Calculated properties

compound & space group & case & functional & result \\
\hline
Hf2V3Ir & R-3m & - & r²SCAN & absolute value of eQV_zz/h at the vanadium nucleus 2.12 MHz; V NQR frequency ν_NQR (highest line) 0.421 MHz \\
Ge3Si2C & P3m1 & - & r2SCAN-L & DOS near EF (about ±0.4 eV) 0.112 states/eV per atom \\
Zr & Fm-3m, #225 & titanium substitutional, site fraction 1/27 & HSE06 & energy of substitution 0.29 eV \\
SrOsF6 & R-3m, #166 & at the lattice parameters of BaOsF6 & PBEsol & net magnetization 0.25 Bohr magnetons per atom \\
VCrP & P-62m, #189 & - & r²SCAN & ρλ along the worst axis 41.8 ×10⁻¹⁶ Ω m² \\
C14H28N2O4 & P-1 & - & r2SCAN+rVV10 & B0 15 GPa \\
ZrMn3Pt12 & P4/mmm, #123 & - & r²SCAN & principal EFG component Vzz at the Zr site -0.66 ×10²¹ V/m²; electric field gradient asymmetry η at the zirconium nucleus 0.00; absolute value of eQV_zz/h at the zirconium nucleus 2.82 MHz; Zr NQR frequency ν_NQR (highest line) 0.845 MHz \\
Sr2CdSi & Amm2 & on the lattice of Sr2InSi & PBEsol & DOS near EF (about ±0.2 eV) 0.720 states/eV per atom; average electron speed at the Fermi level 2.207 10⁵ m/s; free-carrier plasma energy averaged over all directions 1.915 eV; direction-averaged resistivity scaling figure of merit (ρ0λ) 34.00 10⁻¹⁶ Ω m² \\
Ag2VPO6 & C2/m, #12 & +1% biaxial strain parallel to (010) & r²SCAN & energy difference ΔE with respect to the unstrained lattice 0.986 meV per atom; mean in-plane stress σ∥ (positive = tensile) 1.264 GPa \\
Pr4N2Te3 & Pnma & - & r2SCAN+rVV10 & E_form -1.76 eV atom⁻¹ \\
Ba2Ir3PdSb4 & P-4m2, #115 & - & r²SCAN & density 10.2 g/cc \\
AlVCl4I2 & C2/m, #12 & - & CAM-B3LYP & highest spin magnetic moment among all atomic sites 1.871 Bohr magnetons \\
Cu2Sb (0 0 1) surface & P4/nmm, #129 & - & r2SCAN+rVV10 & workfunction 4.62 eV \\
NbRuCoAl & F-43m, #216 & - & r²SCAN & DOS near EF (about ±0.2 eV) 0.356 states/eV per atom; average electron speed at the Fermi level 3.671 10⁵ m/s; spin polarization near EF 98.68 %; G_VRH 96.84 GPa; Young's modulus (Voigt–Reuss–Hill average) 252.5 GPa; elastic constant C11 305.1 GPa \\
half-Heusler TaCoSn & F-43m & (210) surface, no spin & r2SCAN+rVV10 & specific surface energy 2.89 J m⁻² \\
CuMoF5 & C2/c, #15 & - & HSE06 & E_form -2.22 eV atom⁻¹ \\
C9H10NO12Pr & P-1, #2 & - & r2SCAN+rVV10 & mh* (DOS) 13 mₑ; effective density of states for holes at room temperature 1.1e+21 cm^-3; energy spacing of the two uppermost valence bands 0.00 eV \\
KSmGeSe4 & P21, #4 & - & r2SCAN and r2SCAN+rVV10 & static dielectric constant 10.1 \\
M-type LuTaO4 & C2/c & F on O's site, site 8f at 0.16 0.29 0.66 & r2SCAN with HSE06 band edges & zero-phonon transition energy for hole capture by the q = 0 defect 4.39 eV; lattice relaxation energy for hole capture by the 0 charge state 0.99 eV; average vibrational quantum for hole capture by a center of charge 0 73 meV; lower-bound estimate of the Huang–Rhys parameter S for hole trapping in charge state 0 13.5; classical barrier ΔEb for non-radiative hole capture in the 0 charge state 2.93 eV; vertical emission energy for radiative hole capture by the 0 state 3.40 eV \\
Sc4SnBiTe2 & P2/m, #10 & - & r2SCAN+rVV10 & 400–700 nm absorption cross section per volume of a sphere in water in the small-particle limit 15 μm²/μm³; 700–1350 nm absorption cross section per volume of a sphere in water in the small-particle limit 6.0 μm²/μm³ \\
Fe2CoGe & P4/mmm & - & r²SCAN & E_form -0.05 eV atom⁻¹ \\
Pb4CdSTe4 & R-3m, #166 & +0.8% biaxial strain parallel to (0001) & HSE06 & softest optical mode frequency at q = 0 (negative if unstable) 11.83 cm-1 \\
Al4N3Sb & P3m1, #156 & at 3 GPa & HSE06 & volume 13.6 Å3/atom \\
Ca2GaSnN & P21/m, #11 & - & r²SCAN & elastic modulus c11 116 GPa; elastic modulus c12 33.7 GPa; elastic modulus c13 29.2 GPa; elastic modulus c22 124 GPa; elastic modulus c23 23.0 GPa; elastic modulus c33 79.4 GPa \\